Computed values

r²SCAN+U+rVV10 gives CoPd2O6 [P-31m] a net spin moment of 0.00 Bohr magnetons per atom.
Experimentally, BiCrO3 (C2/c) has a saturation moment per atom of 0.01 μB (in a saturating field, approximate weak net moment of antiferromagnet, below 120 K). r²SCAN+U predicts that monoclinic BiCrO₃ [P2₁/c] has a net spin moment of 0.00 Bohr magnetons per atom.
HSE06 predicts that orthorhombic WMoO₆ [I2₁2₁2₁] has a net spin moment of 0.00 Bohr magnetons per atom.
r²SCAN+rVV10 predicts that monoclinic PtTeI₂ [P2₁/m] has a net spin moment of 0.00 Bohr magnetons per atom.